We ran HSE06 on AgMgZr4 (space group P4/mmm) and found that its lowest optical phonon at the zone centre (negative if imaginary) is 65.36 cm⁻¹.
We ran r²SCAN on As4HfPd4TiZr (space group Pm) and found that its resistivity times mean free path along worst axis is 204 ×10⁻¹⁶ Ω m².
We ran r²SCAN on Pd9Au2Sn (space group P4/mmm) and found that its elastic constant (C11) is 205 GPa, its elastic constant (C12) is 153 GPa, its elastic constant (C13) is 161 GPa, its elastic constant (C33) is 207 GPa, its elastic constant (C44) is 74.7 GPa and its elastic constant (C66) is 60.2 GPa.
When Cd4S5Se3Zn4 (space group R3m) is calculated with PET-OMAD-S (machine-learned potential), the elastic constant C44 is 17.96 GPa, the Poisson's ratio (Hill average) is 0.343, the longitudinal speed of sound in a polycrystal is 4.265 km/s, the transverse speed of sound in a polycrystal is 2.084 km/s and the elastic Debye temperature is 244.7 K.
We ran HSE06 on KGdCdTe3 (space group Cmcm) and found that its computed band gap is 2.18 eV.
We ran r2SCAN+rVV10 shifted to the HSE06 gap on Bi2CrNa3Se6 (space group C2/m) and found that its refractive index at 589 nm (perpendicular to the ab plane) is 3.11, its refractive index at 589 nm (along b) is 3.68 and its refractive index at 589 nm (along a) is 3.71.
When LiCO2Br (space group Pmmn) is calculated with r2SCAN+rVV10, the volume is 17.2 Å³ per atom.
When GaGe2Si2As (space group P3m1) (temperature: 300) is calculated with r²SCAN, the lattice thermal conductivity along c at 300 K by the Boltzmann equation in r2SCAN is 42.82 W/(m K).